According to DFT-r2SCAN, Ti₃HfO₈ (space group #2) (at 600 kelvin) has a frequency ω at which the normalized cumulative κL reaches 50% of 81 cm⁻¹ and a frequency ω at which the normalized cumulative κL reaches 90% of 438 cm⁻¹.

At the r2SCAN+rVV10 level, the (100) surface plane of TaAu₃Te₄ (space group #215) (remark: may be polar) shows a surface energy γ of 0.53 J/m2.

At the r2SCAN+rVV10 with HSE06 band edges level, the NaI (100)/AgAlTe₂ (110) heterojunction shows a valence band offset (NaI relative to AgAlTe₂) of -1.58 eV and a conduction band offset (NaI relative to AgAlTe₂) of 0.928 eV.

At the r2SCAN, against HSE06's band edges level, the point defect Hᵢ in Be₂PoTe (space group #115) shows a donor depth below Ec of 1.45 eV, an ionization energy of the deepest defect level, measured from the nearer band edge of 0.64 eV, an acceptor CTL w.r.t. VBM of 0.64 eV and a formation energy of interstitial H⁺ with the Fermi level at the valence band maximum of 1.46 eV.

According to DFT-r2SCAN, Sn₂LaBa₃O₉ (space group #164) has a net spin moment μS from a spin-orbit calculation of 0.99 μB per formula unit.

According to DFT-r2SCAN, the (21-31) surface plane of B₁₃N₂ (space group #166) (outermost layer 2 B, subsurface B) has an electron work function of 4.54 eV.

At the DFT-HSE06 level, CdSrRb₂Sb₂ (space group #115) shows an E_form of -0.69 eV atom⁻¹.

At the r2SCAN+U level, CaCr₃O₁₃P₃ (space group #11) shows a K0 of 112 GPa.

At the r2SCAN+U level, SrCoP₂O₈ (space group #2) shows an energy above hull (E_hull) of 161 meV per atom and a crystallographic density Dx of 3.52 g/cc.

At the r2SCAN+rVV10 level, C₂₂H₂₄Eu₂O₁₆ (space group #2) shows an energy above hull (E_hull) of 112 meV per atom, a cohesive energy of 5.10 eV atom⁻¹ and a crystallographic density Dx of 2.27 g/cc.

According to r2SCAN+U, SnMn₄O₈ (space group #12) has a C44 of 43.0 GPa, a C55 of 39.5 GPa, a C66 of 61.9 GPa, a C15 of -8.3 GPa, a C25 of -15.7 GPa and a C35 of -40.1 GPa.

At the DFT-HSE06 level, V₂SrO₂F₈ (space group #12) shows a high-frequency dielectric constant of 2.33, a refr. index of 1.53, a n_max − n_min of 0.041, an optical reflectivity at photon energies below Eg of 0.044 and an αe of 13.6 Å³ per formula unit.